| Crystal | Theory | Energy of formation [eV per atom] |
|---|---|---|
| PdCrO₂ delafossite | optB88-vdW | -1.59 |